DFT results

rock-salt CoO (Fm-3m) | rigid-ion Morse (force field) (remark: not the ground state) | volume of the conventional unit cell (Z = 4) 76.38 Å³ | volume per atom 9.548 Å³
K₃Au₃Sb₂ (potassium gold antimonide) (R3̄m) | r2SCAN+rVV10 | unit-cell volume (hexagonal axes, Z = 3) 706.6 Å³
In2STe2 (Imm2) | SCAN+rVV10 | unit-cell volume (Z = 2) 325.7 Å³ | volume per atom 32.57 Å³
InS (indium sulfide) (Pnnm) | DFT (PBEsol) | cell volume 184.4 Å³ | number of formula units Z 4